First-principles data

* cubic UScRa2O6 (space group Fm-3m): r2SCAN+U shifted to the HSE06 gap photon energy at which the direct absorption coefficient reaches 10 μm⁻¹ 5.42 eV, linear absorption coefficient (direct transitions, 589 nm) 0.00 per μm, maximum theoretical PV efficiency for a 0.5-micrometer-thick absorber (direct absorption only) 0.0 %
* rock-salt RbI: r2SCAN+rVV10 shifted to the HSE06 gap photon energy at which the direct absorption coefficient reaches 10 μm⁻¹ 5.79 eV, linear absorption coefficient (direct transitions, 589 nm) 0.00 per μm, maximum theoretical PV efficiency for a 0.5-micrometer-thick absorber (direct absorption only) 0.0 %